DFT results

C14 Laves phase TiFe2 (P63/mmc), double counting: fixed, kelvin: 600; PBEsol+DMFT at 600 K with a fixed double counting, paramagnetic; DMFT gap in the paramagnetic phase 0.0 eV; m*/m_DFT from DMFT 1.9; DMFT-calculated electronic heat capacity coefficient per f.u. 27.6 mJ/(mol K²); largest long-lived local moment along one axis in paramagnetic DMFT 0.8 μ_B; largest instantaneous local magnetic moment along one axis from DMFT 1.98 μ_B
MnFeC (P2/m), double counting: fixed, kelvin: 600; PBEsol+DMFT at 600 K with a fixed double counting, paramagnetic; DMFT gap in the paramagnetic phase 0.0 eV; m*/m_DFT from DMFT 3.3; DMFT-calculated electronic heat capacity coefficient per f.u. 53.1 mJ/(mol K²); largest long-lived local moment along one axis in paramagnetic DMFT 1.7 μ_B; largest instantaneous local magnetic moment along one axis from DMFT 2.52 μ_B
MgNi2P (Pnma); PBEsol+DMFT at 600 K with a fixed double counting, paramagnetic; DMFT gap in the paramagnetic phase 0.0 eV; m*/m_DFT from DMFT 1.2; DMFT-calculated electronic heat capacity coefficient per f.u. 4.4 mJ/(mol K²); largest instantaneous local magnetic moment along one axis from DMFT 0.93 μ_B; largest long-lived local moment along one axis in paramagnetic DMFT 0.0 μ_B
VReF6 (P4/mmm), double counting: following, kelvin: 600; PBEsol+DMFT at 600 K, paramagnetic; DMFT gap in the paramagnetic phase 0.0 eV; largest long-lived local moment along one axis in paramagnetic DMFT 2.9 μ_B; largest instantaneous local magnetic moment along one axis from DMFT 3.00 μ_B